Simulation summary

monoclinic Cd5S4Se (Cm) by PET-OMat-S (machine-learned potential) → cell volume V 537.2 Å³, number of formula units Z 2, volume per atom 26.86 Å³
Ir2Pt5B (P-6m2) by r²SCAN → cell volume V 112.1 Å³, number of atoms in the cell 8
hexagonal Tl2VCS (P-6m2) by r²SCAN → cell volume V (Z = 1) 102.1 Å³
TlIrSe2 (R-3m) by r2SCAN+rVV10 → cell volume V (hexagonal axes) 272.0 Å³, number of atoms in the cell 12, volume per atom 22.67 Å³
orthorhombic Zr2S5 (Cmcm) by r2SCAN+rVV10 → cell volume V 672.3 Å³, number of atoms in the cell 28, volume per atom 24.01 Å³
tetragonal KHF2 by PBE+D3 → cell volume V 219.7 Å³, number of atoms in the cell 16, volume per atom 13.73 Å³
quartz (SiO2) (P3_221) by PBEsol → cell volume V 115.5 Å³, number of formula units Z 3
monoclinic CoZnSi (P2_1/m) by PBEsol → cell volume V 79.80 Å³, number of formula units Z 2
Ca3CoNb2O9 (P-3m1) by PBEsol → cell volume V 181.6 Å³, number of formula units Z 1
trigonal Ga4N3As (P3m1) by r²SCAN → cell volume V (Z = 1) 110.2 Å³, volume per atom 13.78 Å³
CuAl5 (Pmmm) by EAM (force field) → cell volume V 95.42 Å³, number of formula units Z 1
tetragonal GeS2 (I-42d) by r²SCAN → cell volume V (12 atoms) 290.8 Å³
rhombohedral TiBiAl2O6 (R3) by MACE-MPA-0 (machine-learned potential) → cell volume V (hexagonal axes, 30 atoms) 321.5 Å³, volume per atom 10.72 Å³
tetragonal Sr3Ru2O7 (I4/mmm) by PBE → cell volume V (Z = 2) 322.9 Å³, volume per atom 13.45 Å³
orthorhombic Sc2PdAuGa4 (Amm2) by r²SCAN → cell volume V (16 atoms) 274.1 Å³
trigonal VPt2S5Se (P3m1) by r2SCAN+D3(BJ) → cell volume V 171.2 Å³, number of formula units Z 1, volume per atom 19.03 Å³
La2PdCoSi4 (Amm2) by PBEsol → cell volume V 293.7 Å³, number of formula units Z 2
K6TaNbSe16 (C2) by PBE → cell volume V (48 atoms) 1525 Å³
cubic Zr16NiAs15 (Im-3m) by r²SCAN → cell volume V 1293 Å³, number of formula units Z 2
monoclinic Ti2Rh3Au (P2/m) by HISS → cell volume V (Z = 1) 86.69 Å³
orthorhombic In3SbS4 (Pnma) by r2SCAN+rVV10 → cell volume V (32 atoms) 817.0 Å³
tetragonal Cs3TcO4 (I-42m) by MACE-MPA-0+D3(BJ) (machine-learned potential) → cell volume V 390.9 Å³, number of atoms in the cell 16, volume per atom 24.43 Å³
YInN2 (Cmmm) by PBEsol → cell volume V (Z = 8) 431.0 Å³
rhombohedral Pu2ON (R-3m) by r²SCAN → cell volume V (hexagonal axes, Z = 3) 182.9 Å³
Li2CdGeS4 (Pmn21) by MACE-MPA-0+D3(BJ) (machine-learned potential) → cell volume V (Z = 2) 333.3 Å³
Bi6Zn2Ru8O27 (C2) by r²SCAN → cell volume V 1072 Å³, number of atoms in the cell 86
tetragonal PdAuSn4 (P4/mmm) by r²SCAN → cell volume V 143.9 Å³, number of atoms in the cell 6, volume per atom 23.98 Å³
tetragonal SrLaVO4 (I4mm) by r2SCAN+U → cell volume V (Z = 2) 189.6 Å³
orthorhombic V3MoSi2 (Cmmm) by PET-OMAD-S (machine-learned potential) → cell volume V (Z = 2) 157.5 Å³
monoclinic ordered Ga0.5Al0.5As (Cm) by GFN1-xTB (tight binding) → cell volume V (24 atoms) 547.2 Å³, volume per atom 22.80 Å³
InGaAs2 (I-42d) by PET-OMAD-S (machine-learned potential) → cell volume V 405.4 Å³, number of formula units Z 4
orthorhombic TaP2 (Immm) by HSEsol → cell volume V (Z = 4) 187.6 Å³, volume per atom 15.63 Å³